Simulation summary

tetragonal MnFe2SnN (P4/mmm)
functional: r²SCAN
states at the Fermi level per eV per atom of its element (Mn 3d): 0.44
states at the Fermi level per eV per atom of its element (Fe 3d): 0.62
states at the Fermi level per eV per atom of its element (Sn 5s): 0.010
states at the Fermi level per eV per atom of its element (Sn 5p): 0.19
states at the Fermi level per eV per atom of its element (N 2p): 0.064

tetragonal Cr3P (I-4)
functional: r²SCAN
states at the Fermi level per eV per atom of its element (Cr 3d): 0.27
states at the Fermi level per eV per atom of its element (P 3p): 0.067